Simulation summary

AlNa$_3$P$_2$ (#72) by r²SCAN -> average phonon frequency of the Na atoms 149 1/cm, average phonon frequency of the Al atoms 290 1/cm, average phonon frequency of the P atoms 233 1/cm
chalcopyrite ZnSiAs$_2$ by r²SCAN -> average phonon frequency of the Zn atoms 152 1/cm, average phonon frequency of the Si atoms 341 1/cm, average phonon frequency of the As atoms 184 1/cm
Mn$_2$O$_3$F (#38) by r2SCAN+U -> average phonon frequency of the Mn atoms 308 1/cm, average phonon frequency of the O atoms 463 1/cm, average phonon frequency of the F atoms 317 1/cm
L10 GaTi by r²SCAN -> average phonon frequency of the Ti atoms 226 1/cm, average phonon frequency of the Ga atoms 165 1/cm
Cs3TaSe4 (Pnma, #62) by r2SCAN+rVV10 -> average phonon frequency of the Cs atoms 56 1/cm, average phonon frequency of the Ta atoms 155 1/cm, average phonon frequency of the Se atoms 125 1/cm
Rb2Hg(SeO3)2 (R-3m) by r²SCAN -> average phonon frequency of the Rb atoms 82 1/cm, average phonon frequency of the Hg atoms 77 1/cm, average phonon frequency of the Se atoms 244 1/cm, average phonon frequency of the O atoms 380 1/cm
NbP2S8 (P-4n2) by r²SCAN -> average phonon frequency of the Nb atoms 226 1/cm, average phonon frequency of the P atoms 399 1/cm, average phonon frequency of the S atoms 258 1/cm
Cd$_2$OsC$_6$N$_6$ (#162) by r²SCAN -> average phonon frequency of the Cd atoms 108 1/cm, average phonon frequency of the Os atoms 166 1/cm, average phonon frequency of the C atoms 747 1/cm, average phonon frequency of the N atoms 554 1/cm
Al5As2PSe3 (Pmm2) by r²SCAN -> average phonon frequency of the Al atoms 308 1/cm, average phonon frequency of the As atoms 180 1/cm, average phonon frequency of the P atoms 301 1/cm, average phonon frequency of the Se atoms 142 1/cm
InCdAgS$_3$ (#8) by r2SCAN+rVV10 -> average phonon frequency of the Ag atoms 68 1/cm, average phonon frequency of the Cd atoms 97 1/cm, average phonon frequency of the In atoms 123 1/cm, average phonon frequency of the S atoms 251 1/cm
Ca$_3$Mn(SO$_4$)$_2$(OH)$_6$·3H$_2$O (#194) by r2SCAN+U -> average phonon frequency of the Ca atoms 207 1/cm, average phonon frequency of the Mn atoms 347 1/cm, average phonon frequency of the H atoms 1680 1/cm, average phonon frequency of the S atoms 689 1/cm, average phonon frequency of the O atoms 458 1/cm
Sm2US5 (Pnma) by r²SCAN -> mean phonon frequency 181 1/cm, T$_D$ derived from the average phonon frequency 348 K, max. phononic bandgap width 0 1/cm, ZPVE 33.7 meV atom⁻¹, specific heat at constant volume at 298 K 0.265 J/g·K
VTi$_5$C$_6$ (#12) by r²SCAN -> average phonon frequency of the Ti atoms 308 1/cm, average phonon frequency of the V atoms 244 1/cm, average phonon frequency of the C atoms 595 1/cm
Sn$_2$TeAt$_2$ (#166) by r2SCAN+rVV10 -> average phonon frequency of the Sn atoms 73 1/cm, average phonon frequency of the Te atoms 88 1/cm, average phonon frequency of the At atoms 52 1/cm
CaLa2Se4 (P2/m) by r2SCAN+rVV10 -> average phonon frequency of the Ca atoms 161 1/cm, average phonon frequency of the La atoms 111 1/cm, average phonon frequency of the Se atoms 124 1/cm
BaSrAg2P2 (No. 164) by r2SCAN+rVV10 -> average phonon frequency of the Ba atoms 89 1/cm, average phonon frequency of the Sr atoms 113 1/cm, average phonon frequency of the Ag atoms 98 1/cm, average phonon frequency of the P atoms 215 1/cm
Ag$_2$Y$_2$Te$_3$Se (#8) by r2SCAN+rVV10 -> average phonon frequency of the Ag atoms 68 1/cm, average phonon frequency of the Y atoms 129 1/cm, average phonon frequency of the Te atoms 106 1/cm, average phonon frequency of the Se atoms 127 1/cm
BiGaBa$_2$O (#11) by r2SCAN+rVV10 -> average phonon frequency of the Ba atoms 85 1/cm, average phonon frequency of the Ga atoms 140 1/cm, average phonon frequency of the Bi atoms 69 1/cm, average phonon frequency of the O atoms 315 1/cm
Ta2Mo2C3 (C2/m) by r²SCAN -> average phonon frequency of the Ta atoms 147 1/cm, average phonon frequency of the Mo atoms 196 1/cm, average phonon frequency of the C atoms 624 1/cm
SnCsS$_3$ (#2) by r2SCAN+rVV10 -> average phonon frequency of the Cs atoms 55 1/cm, average phonon frequency of the Sn atoms 143 1/cm, average phonon frequency of the S atoms 226 1/cm
AgMnCrS4 (Imma) by r²SCAN -> mean phonon frequency 226 1/cm, T$_D$ derived from the average phonon frequency 433 K, max. phononic bandgap width 0 1/cm, ZPVE 42.0 meV atom⁻¹, specific heat at constant volume at 298 K 0.455 J/g·K
MnAlIrO6 (P-31c) by r2SCAN+U -> mean phonon frequency 414 1/cm, T$_D$ derived from the average phonon frequency 795 K, max. phononic bandgap width 0 1/cm, ZPVE 77.0 meV atom⁻¹, specific heat at constant volume at 298 K 0.432 J/g·K
RuNiLaSrO$_6$ (#7) by r2SCAN+U -> average phonon frequency of the Sr atoms 139 1/cm, average phonon frequency of the La atoms 122 1/cm, average phonon frequency of the Ni atoms 224 1/cm, average phonon frequency of the Ru atoms 270 1/cm, average phonon frequency of the O atoms 402 1/cm
Zr$_4$Sr$_3$BaO$_{12}$ (#6) by r²SCAN -> average phonon frequency of the Ba atoms 113 1/cm, average phonon frequency of the Sr atoms 120 1/cm, average phonon frequency of the Zr atoms 232 1/cm, average phonon frequency of the O atoms 374 1/cm